Computed values

formula  space group  method  density [g cm⁻³]  mean nearest-neighbour distance [Å]  a-axis length [Å]  c-axis lattice parameter [Å]  average Fe-site bond length (3 nearest neighbors) [Å]
Fe₂BiNbO₆  R3  r2SCAN+rVV10  7.121  2.029  5.526  13.48  2.076